First-principles data

When Hg<sub>2</sub>BO<sub>3</sub> [C2] is calculated with r2SCAN+rVV10, the volume of the conventional unit cell is 373.0 Å³ and the number of atoms in the cell is 24.
When the Ta-Al-Ga compound Ta<sub>6</sub>AlGa [Amm2] is calculated with SevenNet-0 (machine-learned potential) (remark: doubtful: it relaxed to a cell whose proportions differ from the given one's by over 8%), the unit cell volume is 280.7 Å³ and the number of formula units Z is 2.